* Lu₂Cu₂HgSe₅ (R3m): HSE06 hybrid DFT ΔHf -1.15 eV/atom
* NaAlS2 (R-3m): HSE06 hybrid DFT ΔHf -1.31 eV/atom